Q: What does r²SCAN+U+rVV10 give for ScTe$_2$ (Immm)?
A: The cell volume per atom is 27.0 Å3/atom.

Q: What does r²SCAN with hybrid band edges give for a Nb$_{0.9}$Hf$_{0.1}$O$_{2.45}$/Ge$_7$Sn stack (remark: a learned potential made the glass; this method failed its lab check)?
A: The conduction-band offset ΔE$_c$ (barrier for electrons) is 1.441 eV and the valence-band offset ΔE$_v$ (barrier for holes) is 3.893 eV.

Task: estimate the PET-MAD-S 1.6 (machine-learned potential) result for Bi$_2$AlS$_4$I (C2/m).
Answer: lowest zone-center optical phonon frequency (negative if imaginary) 36.74 cm-1

Task: estimate the r²SCAN+rVV10 result for Y$_3$Ag$_3$ZrTe$_8$ (R$\bar{3}$m).
Answer: C11 83.4 GPa, C12 30.0 GPa, C13 34.1 GPa, C33 64.8 GPa, C44 9.6 GPa and C14 -3.3 GPa

Task: estimate the r2SCAN meta-GGA result for CaLaON (R3m).
Answer: in-plane (ab) hole effective mass 6.3 m₀ and hole effective mass along the c axis 24 m₀

Task: estimate the r2SCAN meta-GGA result for EuCu$_4$P$_3$ (P4/mmm).
Answer: polycrystalline transverse sound velocity 2.879 km s⁻¹ and elastic Debye temperature θ$_D$ 387.8 K

Task: estimate the r2SCAN meta-GGA result for Mg$_2$PdSn (P4/mmm).
Answer: spectral width of the hyperbolic regime 0.00 eV and mean imaginary dielectric constant ε₂ due to interband transitions at wavelengths of 800 to 2500 nm 41

Q: What does HSE06+SOC give for n-type conduction in C$_6$H$_5$O$_3$PSn (Cc)?
A: The Seebeck coefficient α for a doping density of 1e+18/cm³ at 300 K is -676 uV/K, the Seebeck coefficient α for a doping density of 1e+19/cm³ at 300 K is -478 uV/K, the Seebeck coefficient α for a doping density of 1e+20/cm³ at 300 K is -284 uV/K and the Seebeck coefficient α for a doping density of 1e+21/cm³ at 300 K is -108 uV/K.

Q: What does HSE06 hybrid DFT give for Pt$_3$Rh$_2$Se$_{10}$ (P$\bar{3}$m1)?
A: The computed electronic band gap E$_g$ with SOC included is 0.00 eV.

Task: estimate the HSE06 hybrid DFT result for ordered Cu$_2$HgSi$_{0.5}$Ge$_{0.5}$S$_4$ (Pm).
Answer: lowest zone-center optical phonon frequency (negative if imaginary) 36.06 cm-1

Q: What does r2SCAN meta-GGA give for NbWPt14 (P4/mmm)?
A: The mean Bader atomic volume of niobium is 11.2 Å^3, the mean Bader atomic volume of tungsten is 12.3 Å^3 and the mean Bader atomic volume of platinum is 15.9 Å^3.

Task: estimate the HSE06+SOC result for NbCoSn half-Heusler.
Answer: S$_{undoped}$(900 K) -12 uV/K